{"compound": "Ga5In2As7", "space_group": "I-4m2", "method": "DFT (PBEsol)", "volume of the unit cell [Å³]": 676.7, "number of atoms in the cell": 28}
{"compound": "InAlNa2Si4O12", "space_group": "C2", "method": "DFT (PBE)", "volume of the unit cell [Å³]": 449.6, "number of formula units Z": 2}
{"compound": "gallium orthovanadate (GaVO4)", "space_group": "Cmcm", "method": "r2SCAN+U+rVV10", "volume of the unit cell (Z = 4) [Å³]": 271.4}
{"compound": "Zn2Cd2SSe3", "space_group": "Amm2", "method": "DFT (r2SCAN)", "volume of the unit cell [Å³]": 396.4, "number of formula units Z": 2}
{"compound": "BiInO2S", "space_group": "I4mm", "method": "SevenNet-l3i5 (machine-learned potential)", "volume of the unit cell (Z = 2) [Å³]": 169.6}
{"compound": "FeCu", "space_group": "Cmmm", "method": "DFT (PBEsol)", "volume of the unit cell (12 atoms) [Å³]": 134.9}
{"compound": "Zn7SeS5Te", "space_group": "Cm", "method": "hybrid DFT (HSE06)", "volume of the unit cell [Å³]": 603.2, "number of formula units Z": 2}
{"compound": "β-Li3TaO4", "space_group": "C2/c", "method": "DFT (PBEsol)", "volume of the unit cell [Å³]": 593.5, "number of atoms in the cell": 64}